DFT results

Within r²SCAN+U, CsTl₂UCl₆ (space group R3) is found to have an electrons per atom (filled shells, Cs 5p) of 6.0, a band centre from the valence band top (filled shells, Cs 5p) of -9.01 eV, an electrons per atom (filled shells, Tl 6s) of 2.0, a band centre from the valence band top (filled shells, Tl 6s) of -5.30 eV, an electrons per atom (filled shells, Tl 6p) of 0.7 and an electrons per atom (filled shells, U 6d) of 1.6. Within r2SCAN, Sc₂In₃ (space group P4/m) is found to have a states at the Fermi level of 0.66 per eV per atom. Within SevenNet-0 (machine-learned potential), AgAcPH (space group P4/nmm) ([100], [001] shear strain component = +1.2%) (remark: without LO-TO splitting) is found to have a highest zone-center phonon of 918 cm-1. Au₂PtAl (space group P4mm) was studied in r2SCAN, where its plasma frequency equals 6.91 eV, its rms Fermi velocity equals 10.3 ×10⁵ m/s, its resistivity times mean free path equals 11.2 ×10⁻¹⁶ Ω m², its lowest plasma frequency equals 6.40 eV, its highest plasma frequency equals 7.84 eV and its resistivity times mean free path along best axis equals 9.56 ×10⁻¹⁶ Ω m². Ti₃MnIr₂ (space group P4/mmm) was studied in r2SCAN, where its absorption of a small sphere in water (400 to 700 nm) equals 8.8 μm²/μm³ and its absorption of a small sphere in water (700 to 1350 nm) equals 3.4 μm²/μm³. Tl₂CaSiO₄ (space group C222₁) was studied in r²SCAN+rVV10, where its magnetic moment equals 0.00 μB/atom. Within r²SCAN+rVV10 with HSE06 band edges, a film of TeO₃ (01-12) on CdP₂ (010) is found to have a valence offset (film less substrate) of -1.76 eV and a conduction offset (film less substrate) of -0.74 eV. Within r2SCAN, Zr₃ZnAl (space group Cmcm) is found to have a field gradient Vzz (Zn) of -1.05 ×10²¹ V/m², a field gradient's asymmetry (Zn) of 0.02, a quadrupole coupling size (Zn) of 3.09 MHz, a highest NQR line (Zn) of 0.928 MHz, a field gradient Vzz (Al) of -0.12 ×10²¹ V/m² and a field gradient's asymmetry (Al) of 0.07. Within r2SCAN, Rb4Hg3F10 (space group I4/mmm) is found to have a shear modulus of 13.4 GPa, a Young's modulus of 36.8 GPa, a Poisson ratio of 0.37, a density of 5.71 g/cm³, a hydrostatic bulk modulus of 47.8 GPa and a universal anisotropy index of 1.5. Within r²SCAN with HSE06 band edges, the V_{W} defect in tetragonal tungstic oxide (space group P4/ncc) (remark: The perfect crystal gains by a distortion that a defect or a carrier set off in another calculation, so it is probably unstable at 0 K, and these numbers are for the undistorted form) is found to have a unpaired electrons (charge +2) of 0.00, a unpaired electrons (charge 0) of 0.00, a unpaired electrons (charge -1) of 1, a unpaired electrons (charge -2) of 2 and a unpaired electrons (charge -6) of 0.00. Within HSE06 + spin-orbit coupling, MgHgSi2As4 (space group I-4) is found to have a undoped Seebeck coefficient with scattering by density of states (900 K) of -798 μV/K. Within r2SCAN, Sc₂MgCo (space group P4/mmm) is found to have a log moment slope with log volume of 0.82 and a hydrostatic bulk modulus of 64.4 GPa.